Simulation summary

We ran DFT (PBEsol) on LiTiZn2 [Fm-3m, cubic] and found that its formation energy is -0.12 eV per atom.
We ran DFT (r2SCAN) on LiAcSi [P6_3/mmc, hexagonal] and found that its imaginary part of the dielectric constant due to interband transitions at 0.5 eV is 13, its imaginary part of the dielectric constant due to interband transitions at 0.75 eV is 17, its imaginary part of the dielectric constant due to interband transitions at 1 eV is 13, its imaginary part of the dielectric constant due to interband transitions at 1.25 eV is 15, its imaginary part of the dielectric constant due to interband transitions at 1.5 eV is 19 and its imaginary part of the dielectric constant due to interband transitions at 2 eV is 19.
When Hf2ZrZn6 [P6/mmm, hexagonal] is calculated with DFT (r2SCAN), the occupation n_5d per Hf atom is 3.7, the Hf 5d-band center vs. E_F (occupied states) is -1.94 eV, the occupation n_4d per Zr atom is 3.6, the Zr 4d-band center vs. E_F (occupied states) is -1.70 eV, the occupation n_3d per Zn atom is 9.9 and the Zn 3d-band center vs. E_F (occupied states) is -7.27 eV.
We ran r2SCAN with spin–orbit coupling on holes in Ag2GeTeO6 [R3] (remark: The undoped crystal's own electrons and holes change the coefficient by 10 μV/K or more up to 10¹⁸ per cm³ at 600 K and up to 10¹⁹ at 900 K, and the second set's often at heavier doping and lower temperature too. Those values, of which some even have their sign reversed, hang on the gap, and on giving electrons and holes the same relaxation time. r2SCAN usually makes a gap too narrow. HSE06 gives these bands a gap of 1.97 eV) and found that its (S²σ/τ)_max at T = 300 K is 32 ×10¹⁰ W/(m K² s), its (S²σ/τ)_max at T = 600 K is 48 ×10¹⁰ W/(m K² s) and its (S²σ/τ)_max at T = 900 K is 49 ×10¹⁰ W/(m K² s).